PBEsol+DMFT gives WC-type VN in P-6m2, #187 an electronic heat capacity coefficient γ of 0.502 mJ/(mol K²). Experiment gives VN (B1, Fm-3m) a Sommerfeld coefficient of 8.6 mJ/(mol K²) (low-temperature specific heat).
PBEsol+DMFT gives Ti<sub>3</sub>O in R32, #155 an electronic heat capacity coefficient γ of 5.584 mJ/(mol K²).